DFT results

- PbIn2Te4 (P-3m1, No. 164): r2SCAN+rVV10 crystallographic density D_x 6.07 g/cc, energy relative to competing phases 60 meV/atom, cohesive energy E_c 3.01 eV per atom
- cesium lanthanum double tungstate (I-4, No. 82): r2SCAN ε_∞ (r2SCAN) 3.57
- BeCN2 (I-4m2, No. 119): HSE06+D3 calculated min. direct gap 5.52 eV, crystallographic density D_x 2.20 g/cc
- LiCaAs (P63/mmc): PBE crystallographic density D_x 3.23 g/cc, energy relative to competing phases 27 meV/atom, cohesive energy E_c 3.20 eV per atom
- silver iodide (P-3m1, No. 164): r2SCAN+D4, averaged at 300 K ⟨m_h*⟩ 2.14 mₑ
- Tl4I3Br (Im-3m): r2SCAN+rVV10 calculated bandgap 1.95 eV
- hcp osmium, at 6 GPa: r2SCAN density of states within about 0.2 eV of the Fermi energy 0.567 states/eV per atom, mean magnitude of the group velocity on the Fermi surface 8.296 10⁵ m/s
- gamma-titanium aluminide (P4/mmm, No. 123), +3% biaxial strain in the (001) plane, other dimensions held: revPBE (remark: without LO-TO splitting) ω_max(Γ) 267 cm⁻¹